First-principles data

crystal; space group; theory; electron effective mass for density of states calculations [m_0]; effective conduction band density of states (300 K) [cm^-3]; E_CB2 − E_CB1 [eV]; mh [m_0]; mh* (DOS) [m_0]; 300 K effective density of valence-band states NV [cm^-3]
Ca8As5Br; I-4; r2SCAN+rVV10; 2.6; 1e+20; 0.04; 0.66; 1.0; 2.7e+19